Simulation summary

B₄SrTi (space group P6/mmm) / PBEsol+DMFT / Sommerfeld constant 5.556 mJ/(mol K²)